{"formula": "monoclinic In2MoO5", "sg": "P21/c, monoclinic", "xc": "r²SCAN", "total magnetic moment [μB/formula unit]": 0.00}
{"formula": "monoclinic LiCu7Mo3O16(ClO4)", "sg": "Pm, monoclinic", "xc": "r2SCANh", "remark": "the magnetic order is undecided", "magnetic moment per formula unit [μB]": 1.00}
{"formula": "CdSc2S4", "sg": "Fd-3m", "xc": "r2SCAN+rVV10", "total spin moment per formula unit [μB]": 0.00}
{"formula": "tetragonal Hg2InGa3Te8", "sg": "P-4, tetragonal", "xc": "r2SCAN+rVV10", "magnetic moment per formula unit [μB]": 0.00}
{"formula": "monoclinic Cu2ZnSnTeSe3", "sg": "Cm, monoclinic", "xc": "HSEsol", "net magnetic moment [μB/formula unit]": 0.00}
{"formula": "KHgF3", "sg": "Pm-3m", "xc": "r²SCAN", "total magnetic moment [μB/formula unit]": 0.00}
{"formula": "orthorhombic GeTi2VO8", "sg": "Cmm2, orthorhombic", "xc": "PBE", "remark": "another spin order may be lower", "net moment [μB/formula unit]": 1.00}
{"formula": "cubic HfPtAs", "sg": "F-43m, cubic", "xc": "r²SCAN", "net magnetic moment [μB/formula unit]": 0.00}
{"formula": "orthorhombic SrMgF4", "sg": "Cmc21, orthorhombic", "xc": "HSE06", "net moment [μB/formula unit]": 0.00}
{"formula": "orthorhombic YTa2N4", "sg": "Cmcm, orthorhombic", "xc": "r²SCAN", "magnetic moment per formula unit [μB]": 0.00}
{"formula": "triclinic Zr6CuO", "sg": "P-1, triclinic", "xc": "r²SCAN", "net magnetic moment per formula unit [μB]": 0.00}
{"formula": "orthorhombic MnNiP", "sg": "Pnma, orthorhombic", "xc": "PBEsol", "remark": "other calculations of this phase find no net moment", "net magnetic moment per formula unit [μB]": 1.91}
{"formula": "rhombohedral Pb3TiO6", "sg": "R3, rhombohedral", "xc": "HSE06", "total spin moment per formula unit [μB]": 0.00}
{"formula": "orthorhombic TaTe3", "sg": "Cmcm, orthorhombic", "xc": "vdW-DF-cx", "magnetic moment [μB per formula unit]": 0.00}
{"formula": "CsAg6Cl12", "sg": "R-3", "xc": "r2SCAN+rVV10", "magnetic moment [μB/formula unit]": 0.00}
{"formula": "orthorhombic Rb2AgTaS4", "sg": "Fddd, orthorhombic", "xc": "r²SCAN", "total spin moment per formula unit [μB]": 0.00}
{"formula": "monoclinic Sr3Pt17Au5", "sg": "C2/m, monoclinic", "xc": "PBEsol", "net magnetic moment [μB per formula unit]": 0.00}
{"formula": "β-PbF2", "xc": "r2SCAN+rVV10", "net magnetic moment [μB/formula unit]": 0.00}
{"formula": "orthorhombic Sr4ON2", "sg": "Pnma, orthorhombic", "xc": "r²SCAN", "total magnetic moment per formula unit [μB]": 0.00}
{"formula": "hexagonal YCu4Be", "sg": "P-6m2, hexagonal", "xc": "r²SCAN", "total magnetic moment [μB per formula unit]": 0.00}
{"formula": "tetragonal PbSnS2", "sg": "P4/mmm, tetragonal", "xc": "PBE", "magnetic moment per formula unit [μB]": 0.00}
{"formula": "triclinic Ba7ScW8O32", "sg": "P1, triclinic", "xc": "B3LYP", "remark": "the magnetic order is undecided", "net magnetic moment [μB/formula unit]": 1.00}
{"formula": "monoclinic K2Fe3O4", "sg": "C2/c, monoclinic", "xc": "r²SCAN", "net moment [μB per formula unit]": 0.00}
{"formula": "monoclinic In4Ga2O9", "sg": "C2/c, monoclinic", "xc": "HSE06", "total magnetic moment per formula unit [μB]": 0.00}
{"formula": "orthorhombic La3Fe2AlO9", "sg": "Cmmm, orthorhombic", "xc": "r²SCAN", "remark": "another spin order may be lower", "total spin moment [μB per formula unit]": 7.97}
{"formula": "awaruite (Ni3Fe)", "xc": "r²SCAN", "magnetic moment [μB per formula unit]": 5.31}
{"formula": "trigonal Ni2Ga3", "sg": "P-3m1, trigonal", "xc": "r²SCAN", "magnetic moment per formula unit [μB]": 0.00}
{"formula": "Ag2HfO3", "sg": "R-3c", "xc": "r²SCAN", "net moment per formula unit [μB]": 0.00}
{"formula": "tetragonal Hg2GeSe4", "sg": "I-4, tetragonal", "xc": "r²SCAN", "magnetic moment [μB/formula unit]": 0.00}
{"formula": "tetragonal Sc2TaCo3", "sg": "P4/mmm, tetragonal", "xc": "HSE06", "remark": "doubtful: the cell isn't fully relaxed; another spin order may be lower", "total magnetic moment [μB per formula unit]": 2.12}
{"formula": "monoclinic Cu2HgZn5Al2Te10", "sg": "C2, monoclinic", "xc": "r2SCAN+rVV10", "magnetic moment [μB/formula unit]": 0.00}
{"formula": "orthorhombic Li2FeO3", "sg": "Cmc21, orthorhombic", "xc": "r²SCAN", "magnetic moment [μB per formula unit]": 0.00}